Calculated properties

At the HSE06 level, the sodium tantalum oxide NaTaO₃ (#65) shows a unit-cell volume (20 atoms) of 256.6 Å³.
According to r2SCAN+rVV10, intermetallic NaYAg₂ (#129) has a cell volume of 185.0 Å³ and a number of formula units Z of 2.
At the r2SCAN+rVV10 level, the rubidium mercury selenide Rb₆HgSe₄ (#186) shows a unit cell volume (Z = 2) of 807.8 Å³.
According to r2SCAN+rVV10, B3N2As (R32) has a unit cell volume (hexagonal axes) of 477.5 Å³ and a number of formula units Z of 6.
At the r2SCAN+rVV10 level, the rubidium silver plutonium sulfide Rb₄AgPu₃S₈ (#166) shows a conventional cell volume (hexagonal axes, Z = 3) of 1308 Å³.
At the revPBE level, the platinum ruthenium nickel silicide PtRuNi₂Si₄ (#6) shows a unit-cell volume (8 atoms) of 109.3 Å³.
According to PBEsol, the indium gallium phosphide In₂GaP₃ (#119) has a cell volume V of 282.5 Å³, a number of formula units Z of 2 and a volume per atom of 23.54 Å³.
At the r2SCAN+rVV10 level, GeN₂Sn (#166) shows a unit cell volume (hexagonal axes) of 154.0 Å³ and a number of formula units Z of 3.
At the PET-OMat-S (machine-learned potential) level, the tantalum tungsten oxide TaWO₄ (#113) (remark: doubtful: it relaxed to a cell whose proportions differ from the given one's by over 8%) shows a volume of the unit cell (Z = 2) of 150.8 Å³.
According to LDA, Ge₄SSe₃ (#2) has a volume of the conventional unit cell of 331.1 Å³ and a number of atoms in the cell of 16.
At the PBEsol level, Ge₃NbSi₃W₂ (#107) shows a volume of the unit cell of 260.3 Å³ and a number of atoms in the cell of 18.
According to PBEsol, CuAu-I-type MnNi has a volume of the unit cell (2 atoms) of 23.91 Å³.